Simulation summary

| crystal | space group | functional | result |
|---|---|---|---|
| Cd7S2Se2Te3 | C2/m, no. 12 | PET-OMAD-S (machine-learned potential) | unit cell volume 660.9 Å³; number of atoms in the cell 28 |
| RbI (rubidium iodide) | P63/mmc, no. 194 | DFT-r2SCAN | volume of the conventional unit cell 253.4 Å³; number of atoms in the cell 4; volume per atom 63.34 Å³ |